First-principles data

Rb2Hf6O13 in C2/m, temperature: 300; Boltzmann equation in PET-MAD, on a structure that the potential relaxed and DFT didn't; average κ_L at 300 K (MLIP, BTE) 2.76 W/mK; average phonon broadening relative to mode frequency at 300 K from the BTE with a machine-learning force field 2.12 %; coherence (tunnelling) conductivity normalised to total κ_L at 300 K (BTE, MLIP force constants) 11.67 %
ScSbTe3 in R-3m, temperature: 300; Boltzmann equation in PET-MAD, on a structure that the potential relaxed and DFT didn't; average κ_L at 300 K (MLIP, BTE) 1.56 W/mK; mean phonon thermal conductivity κ_ph at 300 K for isotopically pure material (Boltzmann transport, machine-learned force field) 1.57 W/mK; average phonon broadening relative to mode frequency at 300 K from the BTE with a machine-learning force field 2.73 %; coherence (tunnelling) conductivity normalised to total κ_L at 300 K (BTE, MLIP force constants) 6.66 %; relative contribution of four-phonon processes to the scattering of heat-carrying modes at 300 K, from the Boltzmann transport equation with a machine-learned potential 7.7 %; phonon mean free path at 50% cumulative lattice thermal conductivity at 300 K (BTE, machine-learning potential) 28.2 nm
TiGe2O6 in P-31m, temperature: 300; Boltzmann equation in PET-MAD, on a structure that the potential relaxed and DFT didn't; average κ_L at 300 K (MLIP, BTE) 11.71 W/mK; largest eigenvalue of the κ_l tensor at 300 K (MLIP + BTE) 11.87 W/mK; lattice thermal conductivity along the least conductive direction at 300 K (BTE, machine-learned potential) 11.39 W/mK; ratio of maximum to minimum directional lattice thermal conductivity at 300 K from the Boltzmann transport equation with a machine learning interatomic potential 1.04; mean phonon thermal conductivity κ_ph at 300 K for isotopically pure material (Boltzmann transport, machine-learned force field) 11.94 W/mK; average phonon broadening relative to mode frequency at 300 K from the BTE with a machine-learning force field 1.69 %
GdAlTeO6 in P312, temperature: 300; Boltzmann equation in PET-OMat, on a structure that the potential relaxed and DFT didn't; average κ_L at 300 K (MLIP, BTE) 8.11 W/mK; largest eigenvalue of the κ_l tensor at 300 K (MLIP + BTE) 8.62 W/mK; lattice thermal conductivity along the least conductive direction at 300 K (BTE, machine-learned potential) 7.08 W/mK; ratio of maximum to minimum directional lattice thermal conductivity at 300 K from the Boltzmann transport equation with a machine learning interatomic potential 1.22; mean phonon thermal conductivity κ_ph at 300 K for isotopically pure material (Boltzmann transport, machine-learned force field) 8.22 W/mK; average phonon broadening relative to mode frequency at 300 K from the BTE with a machine-learning force field 1.09 %
LiZn2GaO4 in I-4, temperature: 300; Boltzmann equation in PET-MAD, on a structure that the potential relaxed and DFT didn't; average κ_L at 300 K (MLIP, BTE) 20.48 W/mK; largest eigenvalue of the κ_l tensor at 300 K (MLIP + BTE) 20.99 W/mK; lattice thermal conductivity along the least conductive direction at 300 K (BTE, machine-learned potential) 19.46 W/mK; ratio of maximum to minimum directional lattice thermal conductivity at 300 K from the Boltzmann transport equation with a machine learning interatomic potential 1.08; mean phonon thermal conductivity κ_ph at 300 K for isotopically pure material (Boltzmann transport, machine-learned force field) 21.62 W/mK; average phonon broadening relative to mode frequency at 300 K from the BTE with a machine-learning force field 0.90 %